Computed values

[r²SCAN+rVV10 with HSE06 band edges] CdI2 on HfNCl (remark: this method failed a lab check: barrier for holes): VBO (bottom layer relative to the top layer) = -0.827 eV
[r²SCAN+rVV10 with HSE06 band edges] WSe2 on HfS2 (remark: this method failed a lab check: barrier for holes): VBO (bottom layer relative to the top layer) = -1.61 eV